Crystal  Space group  System  Theory  Remark  net spin moment [Bohr magnetons per atom]
Li$_{13}$Ni$_2$N$_4$  P3m1, No. 156  -  r²SCAN  -  0.00
CsBiF$_6$  R$\bar{3}$, No. 148  -  HSE06  -  0.00
CaPtP  P-6m2  -  r²SCAN  -  0.00
Ge(TeO3)2  P21/c  -  PBE  -  0.00
K2SnAs2  Ibam  -  r2SCAN+rVV10  -  0.00
Cs$_2$ZrSCl$_4$  P4mm, No. 99  -  r²SCAN  -  0.00
1T-CrTe2  P-3m1  sheet, 3 layers  LDA  -  0.83
La$_3$RuTl  Pm$\bar{3}$m, No. 221  -  r²SCAN  -  0.00
KP$_2$N$_3$F$_2$  Pnc2, No. 30  -  r²SCAN  -  0.00
MnV2O6  I4/mmm  -  PBE+U  -  0.00
Ti$_3$In$_2$N$_2$  P$\bar{3}$m1, No. 164  -  r²SCAN  the magnetic order is undecided  0.05
BaHAt  P4/nmm, No. 129  -  r2SCAN+rVV10  -  0.00
Cs2CO3  P63/mmc  -  r²SCAN  -  0.00
Y3C3SBr  C2/m  -  r2SCAN+rVV10  -  0.00
Eu3V2O7  I4/mmm  -  r²SCAN  -  1.43
Pd$_2$PtAu  R$\bar{3}$m, No. 166  -  r²SCAN  -  0.24
VMoFe  I4mm, No. 107  -  r²SCAN  -  0.00
Fe$_2$CoNi (010)  Cm, No. 8  3.8 Å slab  PBE  -  2.06
Pd$_3$Cd  I4/mmm, No. 139  -  r²SCAN  -  0.00
Si$_2$IBr$_4$  P$\bar{1}$, No. 2  -  r2SCAN+D3  -  0.00
BaRu$_2$O$_6$  P6$_3$/mcm, No. 193  -  r²SCAN  -  0.00
Ge$_2$ON$_2$  Pbcn, No. 60  -  r²SCAN  -  0.00
AgMo$_2$O$_6$  P4/mmm, No. 123  -  r²SCAN  -  0.00
Li$_4$SnS$_4$  I$\bar{4}$, No. 82  -  r²SCAN  -  0.00